DFT results

| compound | space group | functional | bulk modulus [GPa] |
|---|---|---|---|
| Rb4CdCl6 | R-3c, rhombohedral | r²SCAN+rVV10 | 20 |
| YLu2TaO7 | Cmcm, orthorhombic | SevenNet-0 (machine-learned potential) | 166 |
| KNa4Br5 | Immm | PET-OMat-S (machine-learned potential) | 17 |
| BaPtSi | P213, cubic | r2SCAN | 81 |
| Cu9InSn2 | P-6m2, hexagonal | PET-OMat-S (machine-learned potential) | 86 |
| FePd3B4 | Pmm2, orthorhombic | MACE-MPA-0 (machine-learned potential) | 219 |
| Lu2CCl2 | R-3m, rhombohedral | r²SCAN+rVV10 | 46 |
| BaSrMgIn | F-43m | MACE-MPA-0 (machine-learned potential) | 25 |
| Ni3Mn(PO4)4 | Pm, monoclinic | r²SCAN+U | 74 |
| La3Rh7Zn2 | R-3m, rhombohedral | r2SCAN | 146 |
| InZr2N2 | P4/nmm, tetragonal | r2SCAN | 128 |
| Mn4ZnAl | Cmmm, orthorhombic | PET-OMat-S (machine-learned potential) | 189 |
| TiSn3O8 | C222, orthorhombic | PBEsol | 164 |
| ZrPd2In | P4/mmm, tetragonal | PBEsol | 127 |
| Mg2RhZn3 | R-3m | r2SCAN | 101 |
| kesterite CZGeSe | - | r²SCAN+rVV10 | 71 |